Simulation summary

Q: What does r2SCAN give for CaVOSe2 (C2/m)?
A: The plasma frequency is 1.39 eV, the rms Fermi velocity is 3.24 ×10⁵ m/s, the lowest plasma frequency is 0.50 eV and the highest plasma frequency is 1.94 eV.

Task: estimate the r2SCAN result for CaAg4Si2 (Cmmm).
Answer: plasma frequency 5.90 eV, rms Fermi velocity 8.98 ×10⁵ m/s, resistivity times mean free path 13.1 ×10⁻¹⁶ Ω m², lowest plasma frequency 5.46 eV, highest plasma frequency 6.66 eV and resistivity times mean free path along best axis 10.8 ×10⁻¹⁶ Ω m²

Task: estimate the r2SCAN result for Y5Sc4Pt4 (I4/m).
Answer: plasma frequency 1.86 eV, rms Fermi velocity 1.77 ×10⁵ m/s, resistivity times mean free path 27.1 ×10⁻¹⁶ Ω m², lowest plasma frequency 1.63 eV, highest plasma frequency 2.26 eV and resistivity times mean free path along best axis 19.3 ×10⁻¹⁶ Ω m²

Task: estimate the r2SCAN result for NbNiIrGa (I-4m2).
Answer: plasma frequency 1.78 eV, rms Fermi velocity 3.73 ×10⁵ m/s, resistivity times mean free path 61.4 ×10⁻¹⁶ Ω m², lowest plasma frequency 1.70 eV, highest plasma frequency 1.92 eV and resistivity times mean free path along best axis 53.2 ×10⁻¹⁶ Ω m²

Q: What does r2SCAN give for LiPdF6 (R-3)?
A: The plasma frequency is 1.28 eV, the rms Fermi velocity is 1.06 ×10⁵ m/s, the resistivity times mean free path is 33.8 ×10⁻¹⁶ Ω m², the lowest plasma frequency is 1.19 eV, the highest plasma frequency is 1.45 eV and the resistivity times mean free path along best axis is 27.3 ×10⁻¹⁶ Ω m².

Q: What does r2SCAN give for V2Ni9Pd (P4/mmm)?
A: The plasma frequency is 2.41 eV, the rms Fermi velocity is 2.22 ×10⁵ m/s, the resistivity times mean free path is 21.0 ×10⁻¹⁶ Ω m², the lowest plasma frequency is 1.63 eV, the highest plasma frequency is 2.72 eV and the resistivity times mean free path along best axis is 16.6 ×10⁻¹⁶ Ω m².

Task: estimate the r2SCAN result for La2NiRhSn4 (Amm2).
Answer: plasma frequency 3.94 eV, rms Fermi velocity 5.55 ×10⁵ m/s, resistivity times mean free path 18.6 ×10⁻¹⁶ Ω m², lowest plasma frequency 2.61 eV, highest plasma frequency 4.55 eV and resistivity times mean free path along best axis 13.3 ×10⁻¹⁶ Ω m²

Task: estimate the r2SCAN result for U3Fe2C5 (I4/mmm).
Answer: plasma frequency 2.48 eV, rms Fermi velocity 1.77 ×10⁵ m/s, resistivity times mean free path 17.2 ×10⁻¹⁶ Ω m², lowest plasma frequency 1.23 eV, highest plasma frequency 2.91 eV and resistivity times mean free path along best axis 13.2 ×10⁻¹⁶ Ω m²